| Compound | Space group | System | Method | Lowest optical phonon frequency at Γ (imaginary shown as negative) [cm^-1] |
|---|---|---|---|---|
| Ta2RuAl5 | P4/mmm | - | PBEsol | 84.02 |
| Ti₃NbN₄ | No. 123 | - | PBEsol | 152.4 |
| In3BSb4 | P-43m | - | LDA | 39.77 |
| AlBP₂ | No. 160 | +0.8% axial strain in the [0001] direction | PET-MAD-S 1.6 (machine-learned potential) | 146.1 |